GeSi6 (space group R3m); CHGNet 0.3.0 (machine-learned potential); cell volume (hexagonal axes) 875.9 Å³; number of formula units Z 6; volume per atom 20.86 Å³
trigonal AlInPSb (space group P3m1, #156); PBEsol; cell volume V 108.9 Å³; number of atoms in the cell 4
orthorhombic Ga4PSb3 (space group Amm2, #38); LDA; cell volume 409.9 Å³; number of formula units Z 2; volume per atom 25.62 Å³
purpurite (MnPO4); r2SCAN+U; unit cell volume (Z = 4) 264.5 Å³
tetragonal Li2La3Sr (space group P4/mmm, #123); PET-OMat-S (machine-learned potential); cell volume 206.1 Å³; number of atoms in the cell 6
trigonal ScGaN2 (space group P3m1, #156); vdW-DF-cx; unit cell volume 51.43 Å³; number of formula units Z 1
W; PBE; conventional cell volume 32.25 Å³; number of atoms in the cell 2
orthorhombic CuO2 (space group Immm, #71); PBEsol (remark: doubtful); cell volume 117.6 Å³; number of formula units Z 4
monoclinic Pd2CaNaSi (space group C2, #5); r2SCAN; unit cell volume (20 atoms) 412.0 Å³
tetragonal ZnAgYLa (space group P4mm, #99); PBEsol; unit cell volume (Z = 1) 95.93 Å³; volume per atom 23.98 Å³
In3Ga3As2Se6 (space group P2); r2SCAN+rVV10; cell volume 374.9 Å³; number of formula units Z 1
tetragonal In3Zr2Mg (space group P4/mmm, #123); r2SCAN; unit cell volume (Z = 1) 132.7 Å³
hexagonal La2O3 (space group P-3m1, #164); SevenNet-l3i5+D3(BJ) (machine-learned potential); volume of the conventional unit cell (5 atoms) 81.06 Å³
orthorhombic Al2Ni2TaTiSi2 (space group Pmm2, #25); MACE-MPA-0 (machine-learned potential); unit cell volume 111.1 Å³; number of atoms in the cell 8
ReFe (space group C2/m); PBEsol; volume of the unit cell (8 atoms) 98.50 Å³
tetragonal GaZn2CuS4 (space group I-4, #82); HSE06; cell volume V (Z = 2) 310.9 Å³
tetragonal RuK2O2Cl4 (space group I4/mmm, #139); vdW-DF-cx; cell volume V 418.3 Å³; number of formula units Z 2
orthorhombic Al2In3N5 (space group Imm2, #44); PET-MAD-S 1.6+D3(BJ) (machine-learned potential); unit cell volume 263.3 Å³; number of formula units Z 2
rhombohedral Au12Ag6Cu (space group R-3, #148); r2SCAN; volume of the conventional unit cell (hexagonal axes) 977.5 Å³; number of atoms in the cell 57
C24H30F8N2O6 (space group P-1); r2SCAN+rVV10; volume of the unit cell (70 atoms) 634.9 Å³; volume per atom 9.070 Å³
SrCuBi (space group P63/mmc); SCAN; cell volume V 163.6 Å³; number of atoms in the cell 6; volume per atom 27.26 Å³
wurtzite ZnTe (space group P63mc); LDA; cell volume V (4 atoms) 108.0 Å³
rhombohedral InSc2S (space group R-3m, #166); r2SCAN+rVV10; unit cell volume (hexagonal axes) 247.8 Å³; number of formula units Z 3
monoclinic In5TlCl6 (space group C2/m, #12); r2SCAN+rVV10; volume of the conventional unit cell 721.2 Å³; number of atoms in the cell 24
Y5Pd2Sb (space group I4/mcm); r2SCAN; unit cell volume 823.4 Å³; number of formula units Z 4
gupeiite (Fe3Si); MACE-MPA-0 (machine-learned potential); unit-cell volume 179.2 Å³; number of atoms in the cell 16
rhombohedral KCsSe6At2 (space group R3, #146); r2SCAN; unit-cell volume (hexagonal axes) 1462 Å³; number of formula units Z 3; volume per atom 48.73 Å³
orthorhombic Cu4Zr2YGe4 (space group Immm, #71); r2SCAN; cell volume V (Z = 2) 358.2 Å³; volume per atom 16.28 Å³
rhombohedral Al9Ca2Sr (space group R-3m, #166); r2SCAN; unit cell volume (hexagonal axes) 748.8 Å³; number of atoms in the cell 36
monoclinic Be2Si2P3Bi (space group C2, #5); HSE06; cell volume V 298.1 Å³; number of formula units Z 2
tetragonal TiHfO4 (space group P-421m, #113); r2SCAN; unit-cell volume 137.0 Å³; number of atoms in the cell 12
hexagonal Bi2SnHf6 (space group P-62m, #189); PET-OMat-S (machine-learned potential); unit-cell volume (9 atoms) 208.4 Å³